First-principles data

* orthorhombic Cd1 Hg3 S1 Se2 Te1 (Amm2): r2SCAN meta-GGA cell volume V 479.3 Å³, number of atoms in the cell 16
* tetragonal La2 Mo1 O6 (I4̄2m): r2SCAN meta-GGA cell volume V (Z = 2) 297.5 Å³, volume per atom 16.53 Å³
* monoclinic Al2 Ga3 In1 N6 (C2): GGA-PBEsol cell volume V 279.8 Å³, number of atoms in the cell 24
* Tl2MnGeBr6 (R-3): r2SCAN+U+rVV10 cell volume V (hexagonal axes) 905.4 Å³, number of atoms in the cell 30
* orthorhombic Au1 Ga1 Se1 Te1 (I2₁2₁2₁): optB88-vdW cell volume V (Z = 4) 459.0 Å³, volume per atom 28.69 Å³
* alpha-Ta₅Si₃ (I4/mcm): PET-OMat (a learned potential that was trained on PBE), at its own relaxed structure and not DFT's cell volume V 513.0 Å³, number of atoms in the cell 32
* orthorhombic Al1 La2 O6 Y1 (Cmc2₁): r2SCAN+rVV10 cell volume V (40 atoms) 582.8 Å³
* trigonal Al1 Bi1 In1 P1 (P3m1): GGA-PBEsol cell volume V 113.7 Å³, number of formula units Z 1
* Cu3AsS4 (I-42m): GGA-PBEsol cell volume V 284.4 Å³, number of atoms in the cell 16, volume per atom 17.78 Å³
* tetragonal Ga1 Pd1 Rh1 Zr1 (I4̄m2): r2SCAN meta-GGA cell volume V 126.9 Å³, number of atoms in the cell 8
* Au: GGA-PBEsol cell volume V 67.98 Å³, number of atoms in the cell 4, volume per atom 17.00 Å³
* rhombohedral Cl3 H4 N1 Sn1 (R3): GGA-PBEsol cell volume V (hexagonal axes) 505.9 Å³, number of atoms in the cell 27